Simulation summary

Task: estimate the optB88-vdW result for LaPdSiN (P4/nmm).
Answer: formation energy -1.22 eV/atom

Q: What does r2SCAN give for AlRu2Sc (P4/mmm)?
A: The formation energy is -0.63 eV/atom.

Task: estimate the r2SCAN result for ScCeS3 (Pnma).
Answer: formation energy -2.33 eV/atom

Task: estimate the r2SCAN result for Hf2FeN (R3m).
Answer: formation energy -0.83 eV/atom

Task: estimate the optB88-vdW result for La4Se7S (P1).
Answer: formation energy -1.88 eV/atom

Q: What does r²SCAN+U+rVV10 give for Fe2CdKBr8 (C2/m)?
A: The formation energy is -0.94 eV/atom.

Task: estimate the PET-MAD-S 1.6 (machine-learned potential) result for RbCsGeBrCl3 (Imm2).
Answer: formation energy -1.66 eV/atom

Task: estimate the r²SCAN+rVV10 result for La3AgGeSe7 (P63).
Answer: formation energy -1.63 eV/atom

Q: What does MS0 give for PtRh2ScB (P4/mmm)?
A: The formation energy is -0.83 eV/atom.

Q: What does r2SCAN give for Au3LaC3 (P-1)?
A: The formation energy is -0.34 eV/atom.

Task: estimate the SevenNet-0 (machine-learned potential) result for Pd3NiNb4Hf4 (I4mm).
Answer: formation energy -0.37 eV/atom

Task: estimate the r2SCAN result for ordered Sn1.5Ge1.5Pb (R3m).
Answer: formation energy 0.12 eV/atom

Q: What does MACE-MPA-0 (machine-learned potential) give for LiMgSc8Cd2Zn4 (P2/m)?
A: The formation energy is -0.23 eV/atom.

Q: What does AM05 give for SrLiSb (P-6m2)?
A: The formation energy is -0.83 eV/atom.

Q: What does r2SCAN give for TaCsO3 (R-3)?
A: The formation energy is -2.82 eV/atom.

Task: estimate the MACE-MPA-0 (machine-learned potential) result for V3Hf4Ga (Pmmm).
Answer: formation energy -0.02 eV/atom

Task: estimate the optB86b-vdW result for Hf2TiMoN4 (P2/m) (remark: doubtful: it includes the strain energy of another functional's geometry).
Answer: formation energy -1.59 eV/atom

Q: What does r2SCAN give for Zr3O3N2 (Cm)?
A: The formation energy is -2.90 eV/atom.

Task: estimate the r2SCAN result for Zn4AgLa5 (P4/mmm).
Answer: formation energy -0.32 eV/atom

Task: estimate the r2SCAN result for Pt3Pd3Cr2 (Pmmm).
Answer: formation energy -0.26 eV/atom

Task: estimate the r2SCAN result for WTa (Imma).
Answer: formation energy -0.11 eV/atom

Q: What does WC give for In4GaAs4Bi (R3m) (remark: doubtful: it includes the strain energy of another functional's geometry)?
A: The formation energy is -0.16 eV/atom.

Task: estimate the optB86b-vdW result for tetragonal Ni3P.
Answer: formation energy -0.45 eV/atom
Measurements on it find a formation enthalpy of -50.2 kcal/mol (298 K).

Q: What does r2SCAN give for Pt3LaSi (I4mm)?
A: The formation energy is -1.16 eV/atom.

Task: estimate the vdW-DF3-opt2 result for C15 Laves phase Ir2Ce.
Answer: formation energy -0.77 eV/atom

Task: estimate the r2SCAN result for PdScLiGe (F-43m).
Answer: formation energy -0.79 eV/atom

Q: What does HSE06 give for Pt2LaCaAs2 (P-3m1)?
A: The formation energy is -1.35 eV/atom.

Q: What does r2SCAN give for Pt3Ru3Ta2 (Pmmm)?
A: The formation energy is -0.60 eV/atom.

Q: What does r²SCAN+U give for Ti2ZrO5 (C2/m)?
A: The formation energy is -3.32 eV/atom.

Q: What does r2SCAN give for Ga3LiNa (Cmcm)?
A: The formation energy is -0.24 eV/atom.

Q: What does r²SCAN+rVV10 give for BaPb2B2O6 (P-3)?
A: The formation energy is -2.30 eV/atom.

Q: What does vdW-DF2 give for PbNi2Sc2 (Immm)?
A: The formation energy is -0.38 eV/atom.